DFT results

Task: estimate the HSE06 result for trigonal Ca2Te3Yb (space group P-3m1).
Answer: calculated lowest direct bandgap 1.76 eV, calculated band gap with SOC 1.08 eV and calculated minimum vertical band gap in the presence of SOC 1.16 eV

Task: estimate the HSE06 result for orthorhombic CuRbSe2TeZr (space group Cmcm).
Answer: calculated lowest direct bandgap 0.43 eV, calculated band gap with SOC 0.34 eV and calculated minimum vertical band gap in the presence of SOC 0.34 eV

Task: estimate the HSE06 result for tetragonal Ga2MgTe4 (space group I-4).
Answer: calculated lowest direct bandgap 2.37 eV and calculated band gap with SOC 1.96 eV

Q: What does r²SCAN+U give for CaIrO3-type F3NaNi?
A: The calculated lowest direct bandgap is 5.22 eV.

Q: What does HSE06 give for orthorhombic CeNiRbS3 (space group Cmcm)?
A: The calculated lowest direct bandgap is 1.56 eV.

Task: estimate the HSE06 result for tetragonal P2S8SrTh (space group P42/mbc).
Answer: calculated lowest direct bandgap 3.37 eV, calculated band gap with SOC 3.35 eV and calculated minimum vertical band gap in the presence of SOC 3.35 eV

Q: What does HSE06 give for monoclinic I3Pt (space group C2/c)?
A: The calculated lowest direct bandgap is 1.00 eV, the calculated band gap with SOC is 0.82 eV and the calculated minimum vertical band gap in the presence of SOC is 0.95 eV.

Task: estimate the HSE06 result for Cs4Cu2BiAs (space group Amm2).
Answer: calculated lowest direct bandgap 1.61 eV, calculated band gap with SOC 1.43 eV and calculated minimum vertical band gap in the presence of SOC 1.51 eV

Experimentally, CdP4 (P21/c) has a band gap of 1.15 eV (monoclinic, polycrystal, thermal gap from electrical measurements, resistivity and Hall constant).
Q: What does r²SCAN+rVV10 give for monoclinic CdP4 (space group P21/c)?
A: The calculated lowest direct bandgap is 0.69 eV.

Q: What does HSE06 give for triclinic CaMn2O12Si4 (space group P1)?
A: The calculated lowest direct bandgap is 2.62 eV.

Task: estimate the HSE06 result for K2AuSb (space group Cmcm).
Answer: calculated lowest direct bandgap 1.59 eV

Q: What does HSE06 give for orthorhombic La2MnO7Sb (space group Imma)?
A: The calculated lowest direct bandgap is 1.49 eV and the calculated band gap with SOC is 1.49 eV.

Task: estimate the HSE06 result for RbNpO2(CO3) (space group Pmn21).
Answer: calculated lowest direct bandgap 3.97 eV

Task: estimate the HSE06 result for rhombohedral H4SY2 (space group R-3m).
Answer: calculated lowest direct bandgap 2.11 eV and calculated band gap with SOC 1.87 eV

Q: What does r²SCAN+rVV10 give for Rb5AuO2Te (space group P4/mmm)?
A: The calculated lowest direct bandgap is 1.32 eV and the calculated band gap with SOC is 1.11 eV.

Q: What does HSE06 give for cubic Ag3FO4S (space group P-43m)?
A: The calculated lowest direct bandgap is 3.77 eV and the calculated band gap with SOC is 2.55 eV.